First-principles data

HSE06 hybrid DFT gives Rh3Ir [Pm-3m, No. 221] a unit cell volume (Z = 1) of 54.56 Å³.

HSE06 hybrid DFT predicts that Sn2Rh2U [I4/mmm, No. 139] (remark: not the ground state) has a volume of the conventional unit cell (10 atoms) of 213.3 Å³.

DFT-LDA gives TlSc3C [Pm-3m, No. 221] a cell volume V (5 atoms) of 87.98 Å³.

DFT (PBE) gives NbTaTe8 [P422, No. 89] a unit-cell volume of 311.7 Å³ and a number of formula units Z of 1.

BKS (force field) gives stishovite (SiO2) a unit cell volume (Z = 2) of 45.75 Å³.

PET-MAD-S 1.6+D3(BJ) (machine-learned potential) predicts that VTaO5 [I4mm, No. 107] has a unit cell volume (Z = 2) of 235.6 Å³.

PET-OMat-S (machine-learned potential) gives antiperovskite GaCo3N a unit cell volume of 52.67 Å³ and a number of formula units Z of 1.

r2SCAN meta-GGA predicts that BiLaCs2S4 [P2/m, No. 10] has a unit cell volume of 254.4 Å³, a number of formula units Z of 1 and a volume per atom of 31.80 Å³.

PET-MAD-S 1.6 (machine-learned potential) predicts that AuCu3Sn4 [P-3m1] has a unit cell volume of 157.7 Å³ and a number of atoms in the cell of 8.

RPBE gives Al2PAs [P-4m2, No. 115] a volume of the unit cell of 90.34 Å³ and a number of atoms in the cell of 4.

r2SCAN+U gives CuV5O12 [C2] a cell volume (Z = 2) of 475.9 Å³ and a volume per atom of 13.22 Å³.

PET-MAD-S 1.6 (machine-learned potential) gives ZrHf3GeSi [C2, No. 5] a unit-cell volume (12 atoms) of 228.8 Å³.

HSE06 hybrid DFT gives CuPt2W [P4/mmm, No. 123] a cell volume V of 57.51 Å³, a number of formula units Z of 1 and a volume per atom of 14.38 Å³.

r2SCAN meta-GGA gives BiMnO4 [I41/amd, No. 141] a unit-cell volume (Z = 4) of 335.0 Å³.

DFT (PBEsol) gives CuMg3S3Se [Cm, No. 8] a unit cell volume (Z = 2) of 350.7 Å³.

r2SCAN+rVV10 predicts that ZnGeO3 [R32, No. 155] has a unit cell volume (hexagonal axes) of 290.8 Å³, a number of atoms in the cell of 30 and a volume per atom of 9.693 Å³.

r2SCAN meta-GGA predicts that PtPd8Nb2 [C2/m, No. 12] has a unit cell volume of 335.7 Å³ and a number of formula units Z of 2.

DFT (PBEsol) predicts that SnZr2La [Cmcm, No. 63] has a unit cell volume (16 atoms) of 426.3 Å³.

DFT (PBEsol) predicts that CdHgTe2 [R3m, No. 160] has a volume of the conventional unit cell (hexagonal axes) of 413.0 Å³ and a number of atoms in the cell of 12.

DFT (PBEsol) gives AlInAsSb [Pmn21, No. 31] a conventional cell volume of 228.0 Å³ and a number of atoms in the cell of 8.

r2SCAN meta-GGA gives Ga2Na2S3 [C2/m, No. 12] a cell volume of 595.8 Å³, a number of atoms in the cell of 28 and a volume per atom of 21.28 Å³.

DFT (PBEsol) predicts that Ga5NiFe4 [P4/mmm, No. 123] has a unit cell volume (10 atoms) of 118.4 Å³.

r2SCAN meta-GGA predicts that Al4NiSr [Cmcm, No. 63] has a cell volume V (Z = 4) of 446.6 Å³ and a volume per atom of 18.61 Å³.

DFT (PBE) predicts that BiPb2 [P63/mmc, No. 194] has a volume of the conventional unit cell (6 atoms) of 195.4 Å³.